Computed values

r2SCAN+U+rVV10 gives TlMgVCl₆ (space group C2/c, monoclinic) a magnetic moment of 0.2 μB per atom.

BEEF-vdW gives Fe₄PtPd (space group F-43m, cubic) (-1% uniaxial strain along [001]) a magnetic moment of 1.7 μB per atom.

DFT (PBEsol) predicts that Li₂LaSi₂C (space group I4/mmm, tetragonal) has a magnetic moment of 0.0 μB per atom.

DFT (PBEsol) predicts that PdSnGe (space group Pmn2₁, orthorhombic) has a magnetic moment of 0.0 μB per atom.

TM predicts that a (110) slab of L10 CoNi (10.3 Å film) has a magnetic moment of 1.3 μB per atom.

HSE06 hybrid DFT gives SrMnO3 (space group C2221) a magnetic moment of 0.0 μB per atom.

r2SCAN meta-GGA gives Al₄TiO₈ (space group C2/m, monoclinic) a magnetic moment of 0.0 μB per atom.

r2SCAN+rVV10 gives SrZr3N4 (space group Pm-3m) a magnetic moment of 0.0 μB per atom.